Computed values

crystal & symmetry & case & method & remark & result \\
\hline
K₂CsAsTe₃ & P2₁3 & temperature: 300 & Boltzmann equation in PET-MAD, on a structure that the potential relaxed and DFT didn't & - & mean phonon thermal conductivity κph at 300 K from the Peierls-Boltzmann equation with a learned interatomic potential 0.27 W/m-K; lattice contribution to the thermal conductivity at 300 K, maximum over all directions (Boltzmann transport, machine-learnt potential) 0.27 W/m-K; LTC in the most thermally resistive direction at 300 K from the phonon Boltzmann equation with MLIP force constants 0.27 W/m-K; κph anisotropy ratio (max/min, 300 K, MLFF + BTE) 1.00; isotropic average of κl at 300 K in the absence of isotopic disorder (MLFF-based Boltzmann transport calculation) 0.27 W/m-K; average fractional linewidth Γ/ω at T = 300 K from the phonon BTE with an ML potential 4.61 % \\
CuCsF₃ & I4/mcm & temperature: 300 & Boltzmann equation in PET-OMat, on a structure that the potential relaxed and DFT didn't & without scattering by spins & mean phonon thermal conductivity κph at 300 K from the Peierls-Boltzmann equation with a learned interatomic potential 1.52 W/m-K; lattice contribution to the thermal conductivity at 300 K, maximum over all directions (Boltzmann transport, machine-learnt potential) 2.80 W/m-K; LTC in the most thermally resistive direction at 300 K from the phonon Boltzmann equation with MLIP force constants 0.88 W/m-K; κph anisotropy ratio (max/min, 300 K, MLFF + BTE) 3.18; isotropic average of κl at 300 K in the absence of isotopic disorder (MLFF-based Boltzmann transport calculation) 1.52 W/m-K; κ_lat (a axis, 300 K, MLIP-BTE) 0.88 W/m-K \\
Ga₂ZnGeN₄ & Pmn2₁ & temperature: 300 & Boltzmann equation in PET-MAD, on a structure that the potential relaxed and DFT didn't & - & mean phonon thermal conductivity κph at 300 K from the Peierls-Boltzmann equation with a learned interatomic potential 93.55 W/m-K; lattice contribution to the thermal conductivity at 300 K, maximum over all directions (Boltzmann transport, machine-learnt potential) 96.26 W/m-K; LTC in the most thermally resistive direction at 300 K from the phonon Boltzmann equation with MLIP force constants 89.19 W/m-K; κph anisotropy ratio (max/min, 300 K, MLFF + BTE) 1.08; isotropic average of κl at 300 K in the absence of isotopic disorder (MLFF-based Boltzmann transport calculation) 102.76 W/m-K; average fractional linewidth Γ/ω at T = 300 K from the phonon BTE with an ML potential 0.46 % \\